Computed values

Task: estimate the DFT (r2SCAN) result for Ca4Pt2Au [R-3m, No. 166].
Answer: hull distance 40 meV per atom, E_coh per atom 4.16 eV atom⁻¹, DOS at EF 0.39 per eV per atom, band value of the electronic specific heat coefficient 6.37 mJ/(mol K²), volumetric mass density 7.22 g/cc and formation energy per atom including spin-orbit coupling -0.823 eV atom⁻¹